DFT results

Task: estimate the r2SCAN+U result for the (100) surface of MnHP2O7 (P21/c) (ending in Mn over half a plane of O, half a plane of O and PO).
Answer: moment within spheres of topmost atoms (Mn) 3.27 μB

Task: estimate the DFT (r2SCAN) result for the (001) surface plane of In3Mg13 (No. 38).
Answer: surface energy 0.6 J/m2

Task: estimate the DFT (r2SCAN) result for CdBeSeTe (No. 25).
Answer: highest zone-centre vibration of the computed cell 458.5 cm⁻¹ and energy of mixing from Be2SeTe and Cd2SeTe in the P-4m2 structure 66.91 meV/atom

Task: estimate the DFT (r2SCAN) result for the 193Ir Mössbauer spectrum of VIr2Zn (P4/mmm).
Answer: isomer shift against Ir metal (Ir) 0.53 mm/s

Task: estimate the hybrid DFT (HSE06) result for Ga4InSb5 (No. 160) (at p = 1.5 GPa).
Answer: volume 29 Å³/atom

Task: estimate the DFT (r2SCAN) result for Sn4Rb2O7 (No. 2).
Answer: mean Bader charge (Rb) 0.85 e, mean Bader charge (Sn) 1.91 e and mean Bader charge (O) -1.33 e

Task: estimate the DFT (r2SCAN) result for the (10-10) surface of La3BeVS7 (P63) (ending in La over S, S and BeS, from the bulk band edges).
Answer: surface electron affinity 2.3 eV

Task: estimate the r2SCAN+rVV10 result for Ir2Ac4Se (No. 166).
Answer: plasma frequency 0.89 eV, rms Fermi velocity 2.42 ×10⁵ m/s, resistivity times mean free path 166 ×10⁻¹⁶ Ω m², lowest plasma frequency 0.60 eV, highest plasma frequency 1.00 eV and resistivity times mean free path along best axis 134 ×10⁻¹⁶ Ω m²

Task: estimate the hybrid DFT (HSE06) result for Eu replacing Sr in SrLi2GeS4 (No. 121).
Answer: transition level above valence band (+1/0) 0.40 eV and transition level below conduction band (+1/0) 2.84 eV

Q: What does DFT (r2SCAN) give for Mo4PuNa4O16 (No. 88)?
A: The bulk over shear modulus is 2.34, the longitudinal sound speed is 4.11 km/s, the transverse sound speed is 2.15 km/s, the mean sound speed is 2.40 km/s, the Debye temperature is 290 K and the minimum lattice thermal conductivity is 0.77 W/(m K).

Task: estimate the DFT (r2SCAN) result for Ag2CuLa3 (No. 65).
Answer: mean Bader charge (La) 1.27 e, mean Bader charge (Cu) -1.32 e and mean Bader charge (Ag) -1.24 e

Q: What does PET-OMat-S+D3(BJ) (machine-learned potential) give for AlCuCOCl4 (No. 2) (+0.5% [100] uniaxial strain)?
A: The energy relative to the unstrained cell is 0.003 meV/atom and the uniaxial stress, positive in tension is -0.012 GPa.

Q: What does DFT (r2SCAN) give for Na2H2Te (No. 15)?
A: The volume is 20 Å³/atom.

Task: estimate the r2SCAN+rVV10 result for C17H13ClCuN4O4 (P-1).
Answer: mean Bader basin volume (Cu) 10.6 Å³, mean Bader basin volume (C) 9.7 Å³, mean Bader basin volume (O) 16.5 Å³, mean Bader basin volume (N) 10.8 Å³, mean Bader basin volume (H) 5.8 Å³ and mean Bader basin volume (Cl) 34.4 Å³

Q: What does DFT (r2SCAN) give for Au4In2Si (P21/m)?
A: The states at the Fermi level per eV per atom of its element (Au 5d) is 0.077, the states at the Fermi level per eV per atom of its element (In 5s) is 0.12, the states at the Fermi level per eV per atom of its element (In 5p) is 0.35 and the states at the Fermi level per eV per atom of its element (Si 3p) is 0.40.

Q: What does DFT (r2SCAN) give for Zn4Hg3Te7 (No. 160) (-4.5% biaxial strain parallel to (0001))?
A: The energy relative to the unstrained cell is 36.15 meV/atom and the mean in-plane stress, positive in tension is -4.262 GPa.